{"compound": "Cu₂La₄Sn₅", "space_group": "No. 12", "method": "r2SCAN meta-GGA", "colour CIELAB (L*)": 78, "colour CIELAB (a*)": 0.00, "colour CIELAB (b*)": 4, "colour CIELAB (C*)": 4}
{"compound": "BaSrZnGe", "space_group": "F-43m", "method": "r2SCAN meta-GGA", "colour CIELAB (L*)": 80, "colour CIELAB (a*)": -2, "colour CIELAB (b*)": -10, "colour CIELAB (C*)": 10}
{"compound": "CoP₂", "space_group": "No. 58", "method": "r2SCAN meta-GGA", "colour CIELAB (L*)": 71, "colour CIELAB (a*)": 1, "colour CIELAB (b*)": -3, "colour CIELAB (C*)": 3}
{"compound": "AlNi₅Te₂", "space_group": "No. 139", "method": "r²SCAN+rVV10", "colour CIELAB (L*)": 82, "colour CIELAB (a*)": 0.00, "colour CIELAB (b*)": 3, "colour CIELAB (C*)": 3}
{"compound": "Al₂AuCu₃", "space_group": "No. 12", "method": "r2SCAN meta-GGA", "colour CIELAB (L*)": 84, "colour CIELAB (a*)": 1, "colour CIELAB (b*)": 3, "colour CIELAB (C*)": 3}
{"compound": "Ca₂Ga₂Ni₃", "space_group": "No. 12", "method": "r2SCAN meta-GGA", "colour CIELAB (L*)": 76, "colour CIELAB (a*)": 3, "colour CIELAB (b*)": 7, "colour CIELAB (C*)": 7}
{"compound": "Zr2Co2Ir2ZnIn", "space_group": "P-4m2", "method": "r2SCAN meta-GGA", "colour CIELAB (L*)": 75, "colour CIELAB (a*)": -3, "colour CIELAB (b*)": 3, "colour CIELAB (C*)": 4}
{"compound": "AuS₄Ti₂", "space_group": "No. 227", "method": "r2SCAN meta-GGA", "colour CIELAB (L*)": 67, "colour CIELAB (a*)": 2, "colour CIELAB (b*)": -4, "colour CIELAB (C*)": 4}